DFT results

KMo2O2Cl6 (C2/m, #12)
functional: r2SCAN+U+rVV10
mean atoms-in-molecules (AIM) basin volume for K: 19.8 Å³
mean atoms-in-molecules (AIM) basin volume for Mo: 11.3 Å³
mean atoms-in-molecules (AIM) basin volume for O: 13.7 Å³
mean atoms-in-molecules (AIM) basin volume for Cl: 28.2 Å³

SrPt2CuAl (I-4m2, #119)
functional: r2SCAN meta-GGA
Cu NQCC (absolute value): 4.63 MHz
highest-frequency Cu NQR line: 2.31 MHz
Al-site V_zz: -0.22 ×10²¹ V/m²
asymmetry parameter η of the Al EFG tensor: 0.00
Al NQCC (absolute value): 0.771 MHz
highest-frequency Al NQR line: 0.231 MHz

Cu2CdSiSe2S2 (C2, #5)
functional: r2SCAN meta-GGA
E_above_hull: 12 meV atom⁻¹
cohesive energy of the solid: 3.61 eV per atom
calculated density: 4.92 g/cm^3

Fm-3m Al(100) on Ima2 Sr2In2O5(100)
functional: r2SCAN+rVV10
shortest interatomic distance across the interface: 1.70 Å
interfacial dipole energy: 0.64 eV

Ag2CdGeCl6 (R3)
functional: r2SCAN+rVV10
density-of-states mass of conduction electrons: 2.0 m_0
conduction band effective density of states N_c at 300 K: 7.1e+19 per cm³
gap to the next-higher conduction band: 1.05 eV
hole effective mass: 1.9 m_0
valence-band density-of-states effective mass: 4.1 m_0
effective density of states at the valence band edge at 300 K: 2e+20 per cm³

ordered Mg0.25Cd0.75Se0.25Te0.75 (R3m, #160), +2.4% [11-20]/[0001] shear strain
functional: PBE0
calculated minimum direct band gap: 2.300 eV

La8GaAl2 (C2/m, #12)
functional: r2SCAN meta-GGA
La 5d orbital occupancy per atom: 2.3
E_F-referenced center of mass of the occupied La 5d partial DOS: -1.19 eV
La 4f orbital occupancy per atom: 0.1
E_F-referenced center of mass of the occupied La 4f partial DOS: -0.82 eV
Ga 4s orbital occupancy per atom: 1.2
E_F-referenced center of mass of the occupied Ga 4s partial DOS: -5.96 eV

MgAg2SnS4 (I-4, #82)
functional: LAK
remark: doubtful: it includes the strain energy of another functional's geometry
ΔE_f: -0.77 eV per atom

baddeleyite-type hafnium oxide, Zr_Hf-V_Hf pair
functional: r2SCAN meta-GGA
remark: the host may rearrange around Zr_Hf–v_Hf(+1); a lower state of Zr_Hf–v_Hf(+1) may be missing; the host may rearrange around Zr_Hf–v_Hf(0)
ε(+/0) − E_v: -0.04 eV

half-Heusler YPdSb (F-43m, #216), V_Y defect, defect formation energy minimized over growth conditions
functional: r2SCAN with HSE06 band edges
E_form at the VBM (q = 0): 1.78 eV
E_form at the VBM (q = -1): 1.79 eV
E_form at the VBM (q = -2): 1.85 eV
E_form at the VBM (q = -3): 1.98 eV

ordered Ba0.5Sr0.5Cu2 (P6/mmm, #191)
functional: r2SCAN meta-GGA
(ρλ)_c: 32.52 10⁻¹⁶ Ω m²

Nb4GaC2 (Cmcm, #63)
functional: r2SCAN meta-GGA
stiffness matrix element C44: 94.7 GPa
stiffness matrix element C55: 148 GPa
stiffness matrix element C66: 177 GPa

ZrNb2Ru3 (Cmmm, #65)
functional: r2SCAN meta-GGA
magnetization: 0.097 T
spin polarization ratio at the Fermi level: 53 %

film of LaSi on Si(110)
functional: r2SCAN meta-GGA
interfacial energy: 0.53 J m-2

KTlPuCl6 (P-31c)
functional: HSE06 hybrid DFT
calculated bandgap: 2.08 eV

TaIr2Au (Immm, #71)
functional: DFT-LDA
density of states within about 0.4 eV of the Fermi energy: 0.648 states/eV per atom

NaCuO2 (C2/m)
functional: r2SCAN meta-GGA
bulk modulus divided by modulus of rigidity: 1.98
longitudinal sound velocity: 5.36 km/s
transverse elastic wave velocity v_t: 2.94 km/s
average sound velocity: 3.28 km/s
Debye temperature: 434 K
minimal lattice thermal conductivity (k_min): 1.2 W m-1 K-1

Ca3Cu2Zn2Si4 (Immm, #71)
functional: r2SCAN meta-GGA
stiffness matrix element C44: 44.0 GPa
stiffness matrix element C55: 61.1 GPa
stiffness matrix element C66: 41.1 GPa

Ce2Zn6Ge3 (P-62m, #189)
functional: r2SCAN meta-GGA
ratio of absorption cross-section to particle volume for a small sphere suspended in water at wavelengths of 400 to 700 nm: 9.0 μm²/μm³
ratio of absorption cross-section to particle volume for a small sphere suspended in water at wavelengths of 700 to 1350 nm: 2.6 μm²/μm³

K2PbCoO4 (I-4, #82)
functional: r2SCAN+U
electron effective mass: 0.36 m_0

Ta4BC2 (Cmcm, #63)
functional: r2SCAN meta-GGA
Ta 5d PDOS at E_F (states/eV/Ta atom): 0.48
B 2p PDOS at E_F (states/eV/B atom): 0.094
C 2p PDOS at E_F (states/eV/C atom): 0.093

quaternary Heusler MnCoNiSn (F-43m, #216)
functional: r2SCAN meta-GGA
density of states within about 0.2 eV of the Fermi energy: 0.241 states/eV per atom
Fermi-surface average of v_F: 7.343 10⁵ m/s
electron spin polarization in an energy window around E_F: 29.21 %
maximum local spin moment: 3.877 μB

Sc3TiPt4 (I4/mmm, #139)
functional: r2SCAN meta-GGA
Ti-site V_zz: -0.26 ×10²¹ V/m²
asymmetry parameter η of the Ti EFG tensor: 0.00
Ti NQCC (absolute value): 1.54 MHz
highest-frequency Ti NQR line: 0.330 MHz

Mg2Pb3S4Se (C2/m, #12), V_Mg (q = 0) defect, 30-atom cell, chemical potentials of the pure elements
functional: GGA-PBEsol
formation enthalpy: 3.61 eV